DFT results

formula	symmetry	system	functional	remark	result
Hf5S8Se2	C2/m	sheet, 1 layer	PET-MAD-S 1.6+D3(BJ) (machine-learned potential)	-	cleavage energy 0.3 J/m²
IrMoNb14	P4/mmm	-	DFT-r2SCAN	-	total DOS at the Fermi energy calculated with SOC 0.96 per eV per atom
Lu2ZrO5	Cmcm	F on O's site, site 8f at 0 0.05 0.62	r2SCAN with HSE06 band edges	-	zero-phonon line energy E_ZPL for capture of a hole by the defect with charge 0 4.80 eV; Franck-Condon shift d_FC for capture of a hole by a center of charge 0 1.06 eV; mean phonon energy ħω for hole capture at q = 0 71 meV; lower bound on the Huang–Rhys factor S for hole capture in charge state 0 15.0; classical barrier height E_b for nonradiative h⁺ capture at q = 0 3.31 eV; emission peak energy for radiative hole capture in charge state 0 3.74 eV
Cu11Y3Si4	P63/mmc	-	DFT-r2SCAN	-	4d-projected local density of states at the Fermi level per eV per yttrium atom 0.64; 3d-projected local density of states at the Fermi level per eV per copper atom 0.079; 3p-projected local density of states at the Fermi level per eV per silicon atom 0.30
MnMgO3	R-3	-	r2SCAN+U	-	B_0 182 GPa
AgMgCl3	R-3	+4.5% biaxial strain in the (0001) plane	DFT-PBEsol	-	calculated bandgap 3.0 eV
SrBaNH	R3m	-	DFT-r2SCAN	-	conduction-band effective mass parallel to the ab plane 1.1 m_e; effective electron mass in the c direction 2.3 m_e
trigonal Er2O2Se(01-11) on a cubic BN(110) substrate	-	-	r2SCAN+rVV10 with HSE06 band edges	4f levels left out	valence band offset E_v(Er2O2Se) − E_v(BN) 1.52 eV; conduction band offset E_c(Er2O2Se) − E_c(BN) -1.29 eV
Pd6VZr	P4/mmm	-	DFT-r2SCAN	-	bare intraband plasma frequency ħω_p 3.41 eV; smallest principal Drude plasma energy ħω_p 3.12 eV; lowest plasmon frequency 8.91 eV; total solar absorptance of an opaque surface 42 %; luminous transmittance of a 10 nm thick film 9 %; energy width ΔE of the hyperbolic window 0.00 eV
Ni2IrV2Si4	P3m1	-2% uniaxial strain along [0001]	DFT-PBEsol	-	average volume per atom 14 Å^3/atom
InPd3Ba	Imma	-	DFT-r2SCAN	-	In 5p PDOS per atom integrated over occupied states 2.2; centroid of the occupied In 5p PDOS (E_F = 0) -2.47 eV
VMg7Ag24F48	P-1	-	DFT-r2SCAN	-	average volume per atom 13 Å^3/atom
ZrHf2SiC4	P3m1	P3m1 order with 40% unlike pairs	DFT-HSE06	-	energy per atom referenced to the P3m1-ordered phase with 20% unlike pairs 0.842 meV per atom
FeBON	P4/nmm	-	DFT-r2SCAN	-	mean interband ε″ (800–2500 nm) 10
HfSnF6	C2/m	-	r2SCAN + spin-orbit coupling	-	hole-band spin splitting 0.00 meV; spin-splitting parameter α of the valence band 0.00 eV Å; CB spin splitting 0.00 meV; conduction-band spin-splitting coefficient α 0.00 eV Å
amorphous SrTiO3	-	electrons trapped by the film itself, mean over sites	DFT-HSE06	this method failed its lab check; a learned potential made the glass	E(-/0) - E_VBM 4.03 eV; E_CBM - E(-/0) 0.77 eV; E(2-/0) - E_VBM 4.56 eV; E_CBM - E(2-/0) 0.25 eV